Simulation summary

SevenNet-0 (machine-learned potential) gives GaAlS3 (space group C2/m) a unit cell volume of 385.9 Å³ and a number of atoms in the cell of 20. r2SCAN+U gives alpha-CrF4 a unit cell volume (Z = 4) of 255.2 Å³. r²SCAN gives ScNbRh2 (space group P4/mmm) a unit cell volume of 64.32 Å³, a number of formula units Z of 1 and a volume per atom of 16.08 Å³. r²SCAN predicts that Sr3(BO3)2 (space group Pnnm) has a unit cell volume of 319.9 Å³, a number of formula units Z of 2 and a volume per atom of 14.54 Å³. MACE-MPA-0 (machine-learned potential) predicts that SnGe2Si3N8 (space group Pm) has a unit cell volume of 170.5 Å³ and a number of formula units Z of 1. SevenNet-0 (machine-learned potential) predicts that TiAlO3 (space group R-3) has a unit cell volume (hexagonal axes, 30 atoms) of 291.2 Å³. r2SCAN+D3(BJ) gives GaS (space group P6_3mc) a unit cell volume of 344.5 Å³ and a number of formula units Z of 8. GGA-PBEsol predicts that A-type Y2O3 has a unit cell volume of 66.13 Å³ and a number of formula units Z of 1. r2SCAN+U predicts that CuCrO4 (space group Imma) has a unit cell volume of 288.5 Å³ and a number of atoms in the cell of 24. optB88-vdW gives CdBi3N (space group Pm-3m) a unit cell volume of 130.3 Å³ and a number of formula units Z of 1. GGA-PBE gives AlBiO4 (space group P3_121) a unit cell volume of 300.4 Å³ and a number of atoms in the cell of 18. r²SCAN gives WC-type MoN (space group P-6m2) a unit cell volume of 20.23 Å³ and a number of atoms in the cell of 2. GGA-PBE gives Hg (space group Pm-3n) a unit cell volume of 253.0 Å³ and a number of atoms in the cell of 8. r²SCAN predicts that NbVB2 (space group Amm2) has a unit cell volume of 82.08 Å³ and a number of atoms in the cell of 8. r²SCAN predicts that rock-salt CaS (space group Fm-3m) has a unit cell volume of 184.6 Å³ and a number of atoms in the cell of 8. PET-OMAD-S (machine-learned potential) gives ordered Ta0.5Nb0.5WMo4 (space group P-1) a unit cell volume (12 atoms) of 188.6 Å³. GGA-PBEsol predicts that HfCo2Al (space group I4/mmm) has a unit cell volume of 106.0 Å³ and a number of atoms in the cell of 8. r2SCAN+rVV10 predicts that NaIn2Cl3 (space group Cmmm) has a unit cell volume (Z = 2) of 318.8 Å³. MACE-MPA-0 (machine-learned potential) gives Ti2W3C2N3 (space group P-6m2) a unit cell volume of 100.3 Å³ and a number of atoms in the cell of 10. r²SCAN gives La5CoIn2 (space group Pbam) a unit cell volume (Z = 2) of 506.2 Å³ and a volume per atom of 31.64 Å³. GGA-PBE gives hexagonal BaZrSe3 (space group P63/mmc) a unit cell volume of 289.5 Å³ and a number of formula units Z of 2. MACE-MPA-0 (machine-learned potential) gives Cu2HgSnSe3S (space group Cm) a unit cell volume of 393.5 Å³ and a number of formula units Z of 2. r²SCAN predicts that Sc3SiC (space group Pm-3m) has a unit cell volume of 86.30 Å³ and a number of formula units Z of 1. r²SCAN gives W2RuAl3 (space group R-3m) a unit cell volume (hexagonal axes, Z = 3) of 258.6 Å³ and a volume per atom of 14.37 Å³. GGA-PBE predicts that ordered AlAs0.5Sb0.5 (space group R3m) has a unit cell volume (hexagonal axes, 12 atoms) of 321.9 Å³. r²SCAN predicts that ScSi3 (space group I4/mmm) has a unit cell volume (Z = 4) of 288.3 Å³ and a volume per atom of 18.02 Å³. rVV10 predicts that C5H3Cl2HgI2Bi (space group C2/c) has a unit cell volume (112 atoms) of 2418 Å³ and a volume per atom of 21.59 Å³. GGA-PBE gives Y2Ni2BiSb (space group R3m) a unit cell volume (hexagonal axes, 18 atoms) of 398.4 Å³. r2SCAN+D3(BJ) gives K2RuOsO2Cl8 (space group P-1) a unit cell volume of 308.8 Å³ and a number of atoms in the cell of 14. r²SCAN predicts that Na23Sb7S32 (space group C2) has a unit cell volume of 3001 Å³ and a number of formula units Z of 2. r²SCAN gives LuZrNi2 (space group Amm2) a unit cell volume (8 atoms) of 138.6 Å³ and a volume per atom of 17.33 Å³. WC gives schiavinatoite (BNbO4) a unit cell volume of 213.4 Å³ and a number of formula units Z of 4.